Compound, Space group, Theory, Energy above the hull (EAH) [meV atom⁻¹], Cohesive energy [eV/atom], N(EF) [per eV per atom], γ_band [mJ/(mol K²)], Density [g/cc]
NbMo14Al, Cmmm, r²SCAN, 55, 5.59, 0.63, 23.5, 9.68